First-principles data

Q: What does HSE06 give for a sulfur-for-fluorine substitution in CrF4Sr (I4/mcm, tetragonal) (1 out of 16)?
A: The d_avg (doped site to nearest atom) is 2.328 angstrom and the relative change in mean atomic volume is 2.532 %.